compound	symmetry	method	remark	result
Cd2HgZnTe4	C2, no. 5	GGA-PBE	-	volume of the conventional unit cell 553.0 Å³; number of atoms in the cell 16
In2Al6As7P	P3m1	GFN1-xTB (tight binding)	-	volume of the conventional unit cell (16 atoms) 364.4 Å³; volume per atom 22.77 Å³
Cu5Sn	R32, no. 155	HSE06 hybrid DFT	-	volume of the conventional unit cell (hexagonal axes) 245.3 Å³; number of atoms in the cell 18
V2MoFe	Fm-3m, no. 225	DFT-LDA	-	volume of the conventional unit cell 197.3 Å³; number of atoms in the cell 16
CSi2O6	C2, no. 5	GGA-PBE	-	volume of the conventional unit cell (Z = 2) 192.5 Å³
K2ScTlI6	R3, no. 146	GGA-PBEsol	-	volume of the conventional unit cell (hexagonal axes, Z = 3) 1290 Å³
Ti2RhAl	F-43m	r2SCAN meta-GGA	-	volume of the conventional unit cell (16 atoms) 242.6 Å³
InGa2AlAs4	I-42m, no. 121	TM	-	volume of the conventional unit cell (16 atoms) 379.3 Å³; volume per atom 23.71 Å³
RbKAuAs	P21/m	HSE06 hybrid DFT	-	volume of the conventional unit cell 254.8 Å³; number of formula units Z 2
AlPOTe2Se	P1, no. 1	GGA-PBEsol	-	volume of the conventional unit cell 157.5 Å³; number of atoms in the cell 6
BaReH9	Cmcm, no. 63	r2SCAN meta-GGA	-	volume of the conventional unit cell 452.8 Å³; number of formula units Z 4; volume per atom 10.29 Å³
ZnTe	-	r2SCAN meta-GGA	-	volume of the conventional unit cell 226.6 Å³; number of formula units Z 4
Bi2GeSe5	Pnma, no. 62	r²SCAN+rVV10	-	volume of the conventional unit cell (Z = 4) 859.5 Å³
TiFePb	P63/mmc, no. 194	PET-OMat-S (machine-learned potential)	not the ground state	volume of the conventional unit cell 103.0 Å³; number of atoms in the cell 6
SnGeSTe	R3m, no. 160	revTPSS	-	volume of the conventional unit cell (hexagonal axes, 12 atoms) 308.3 Å³
InSbTe2S	Cm	r²SCAN+D3(BJ)-ATM	-	volume of the conventional unit cell (Z = 4) 594.8 Å³
HfTi3Pd2	P4mm, no. 99	r2SCAN meta-GGA	-	volume of the conventional unit cell 100.6 Å³; number of formula units Z 1; volume per atom 16.77 Å³
ScNbO4	Cmmm, no. 65	SevenNet-l3i5 (machine-learned potential)	-	volume of the conventional unit cell 147.7 Å³; number of formula units Z 2
LiAc3Mn2O9	P-3m1, no. 164	r²SCAN+U	-	volume of the conventional unit cell (Z = 1) 178.9 Å³
AuAg	Pm-3m, no. 221	GGA-PBE	-	volume of the conventional unit cell (Z = 1) 36.04 Å³
Hf3Zr3AlBi2	P-62m, no. 189	r2SCAN meta-GGA	-	volume of the conventional unit cell 203.8 Å³; number of atoms in the cell 9; volume per atom 22.64 Å³
Lu2O2Te	I4/mmm, no. 139	r2SCAN meta-GGA	-	volume of the conventional unit cell 180.8 Å³; number of atoms in the cell 10
Ra2Cu2ThSe5	C2/m, no. 12	r²SCAN+rVV10	-	volume of the conventional unit cell (20 atoms) 548.4 Å³
RhF3	R-3c, no. 167	r2SCAN meta-GGA	-	volume of the conventional unit cell (hexagonal axes, Z = 6) 281.0 Å³